Computed values

- Gd3Au5O12 in C2/c: HSE06, on the structure from r²SCAN HSE06 electronic dielectric constant 5.51